silver copper gallium oxide (AgCuGa₂O₄) (P6̄m2), Ga antisite on the Cu site, in the growth that favours it most / r2SCAN with HSE06 band edges (remark: further charges may be stable) / E_form (E_F at midgap): 2.82 eV
amorphous Sb14Ge13Te73 / r2SCAN+rVV10 (remark: a learned potential made the glass) / dens.: 5.730 g/cc / E-modulus: 22.980 GPa / average coordination number: 2.610 / avg. bond length: 2.821 angstrom / energy of formation ΔE_f: 0.049 eV/atom
In₂PSb (I4̄2d) / HSE06+SOC / Seebeck coefficient at zero doping and T = 600 K: -448 μV/K / Seebeck coefficient at zero doping and T = 900 K: -293 μV/K
Er2GeI2 (P-3m1) / r2SCAN+rVV10 / zz component of the Ge electric-field-gradient tensor in its principal axis system: 0.33 ×10²¹ V/m² / (V_xx − V_yy)/V_zz at the Ge site: 0.00 / magnitude of the Ge quadrupole coupling constant: 1.58 MHz / highest NQR transition frequency for Ge: 0.263 MHz / zz component of the I electric-field-gradient tensor in its principal axis system: 1.04 ×10²¹ V/m² / (V_xx − V_yy)/V_zz at the I site: 0.00
Y2Ag2SeS3 (Cm) / r2SCAN meta-GGA (remark: signs depend on the cell's orientation) / linear EO (Pockels) coefficient r33: 1.81 pm/V / linear EO (Pockels) coefficient r51: 0.82 pm/V / linear EO (Pockels) coefficient r11: 0.80 pm/V / linear EO (Pockels) coefficient r13: 0.73 pm/V / linear EO (Pockels) coefficient r53: -0.67 pm/V / linear EO (Pockels) coefficient r42: -0.61 pm/V
calcium manganese rhodium oxide (Ca₂MnRhO₆) (P2₁/m), at 300 K / r2SCAN+U / phonon frequency below which 50% of the heat is carried: 86 cm^-1 / phonon frequency below which 90% of the heat is carried: 215 cm^-1
RaCo2N2 (I4/mcm) / HSE06 hybrid DFT / computed bandgap: 1.32 eV
intermetallic CoRh₂Pd (I4̄m2) / DFT (PBEsol) / volume per atom: 13.1 Å³/atom